HgPbTeO6 [P-31c] by r2SCAN => E_above_hull 50 meV atom⁻¹, cohesive energy 3.37 eV per atom, density ρ 8.42 g/cm3, SOC-corrected formation energy -0.815 eV per atom
C14H11N3S2 [P-1] by r2SCAN+rVV10 => band gap pressure coefficient -73.8 meV/GPa, calculated dE_g/d ln V 1.03 eV, calculated aV (lowest direct gap) 0.87 eV, bulk modulus −V(∂P/∂V) 13.9 GPa
Suzuki-phase FeNa6Cl8 by r2SCAN+U shifted to the HSE06 gap => refractive index extrapolated to infinite wavelength 1.61, electronic part of the relative permittivity (εel) 2.60, refractive index n (λ = 589 nm) 1.63, V-number 45, direct-transition absorption onset at α = 1 × 10⁴ cm⁻¹ 5.40 eV, calculated blueshift of the absorption onset from the bandgap 1.45 eV
Cu3Lu3Sb4 [I-43d], temperature: 600, bands: hse06, carriers: holes, doping: 19 by phonons at Γ and the response to a field (r2SCAN+rVV10) => static dielectric constant used in AMSET 32.1, effective polar-optical-phonon (POP) energy 14 meV
Sn2PtNiLa [P4/nmm] by r2SCAN => enthalpy of formation -0.78 eV per atom
RuMoHf2 [P4/mmm] by r2SCAN => L* value 78, color coordinate a* 1, b* 9, C* 9
ordered GaSi0.25Ge0.75Te [Cm] by HSE06 => calculated energy band gap 0.96 eV
Pt6GaSn [I-42m] by r2SCAN => R(450 nm) 62 %, R(550 nm) 64 %, R(633 nm) 63 %, R(650 nm) 62 %